Simulation summary

crystal; symmetry; theory; result
BiV47N24; Cm; r²SCAN; "volumetric mass density 6.45 g cm⁻³; formation energy with respect to competing phases 82 meV per atom; cohesion energy 5.68 eV atom⁻¹; DOS at EF 0.53 per eV per atom"
ScRuGa; P-62m; r²SCAN; "ε″ (interband, 3 eV) 17; ε″ (interband, 5 eV) 11"
Hf2ZrCo2Pd2As4; Pm; r²SCAN; bulk modulus B 143 GPa
InN(0001)B [P63mc] on Sb2Te3(0001) [R-3m], lattice match 2; -; r2SCAN+rVV10; "separation work 0.518 J/m^2; minimum interfacial distance 2.97 angstrom; interface dipole barrier 0.805 eV"